First-principles data

Mg2InSbN4 (Pmn2_1, orthorhombic), substitutional Si impurity at the Sb site | r²SCAN with HSE06 band edges | photoluminescence linewidth at 300 K for recombination of a conduction-band electron with the defect in charge state 0 0.47 eV
Sr2Ti3O8 (C2/m), Cr on Ti's site, site 4h at 0 0.27 0.5 | r²SCAN with HSE06 band edges | full width at half maximum of the emission band at 300 K for hole capture at charge -1 0.68 eV
CaAl2O(BO3)2 (R-3c, rhombohedral), substitutional Eu impurity at the Ca site | r²SCAN with HSE06 band edges | photoluminescence linewidth at 300 K for recombination of a conduction-band electron with the defect in charge state +1 0.69 eV
Ag2SO3 (silver sulfite) (P2_1/c, monoclinic), substitutional N impurity at the O site, site multiplicity 4, Wyckoff letter e, coordinates 0.16 0.62 0.13 | r²SCAN with HSE06 band edges | photoluminescence linewidth at 300 K for recombination of a conduction-band electron with the defect in charge state 0 0.37 eV
Rb2GeS3 (C2/m), N on S's site, site 4g at 0 0.26 0 | r²SCAN+rVV10 with HSE06 band edges | photoluminescence linewidth at 300 K for recombination of a conduction-band electron with the defect in charge state 0 0.52 eV
ordered Ga0.5Al0.5N (Pmc2_1, orthorhombic), missing N atom, site multiplicity 2, Wyckoff letter b, coordinates 0.5, 0.34, 0.87 | r²SCAN with HSE06 band edges (remark: further charges may be stable) | photoluminescence linewidth at 300 K for recombination of a conduction-band electron with the defect in charge state +2 0.60 eV
BiIn3S4 (Cc), Ni on Bi's site | r²SCAN+rVV10 with HSE06 band edges | photoluminescence linewidth at 300 K for recombination of a conduction-band electron with the defect in charge state +2 0.33 eV
CaSnF6 (Fm-3m), Sb on Sn's site | r²SCAN with HSE06 band edges | full width at half maximum of the emission band at 300 K for hole capture at charge 0 0.97 eV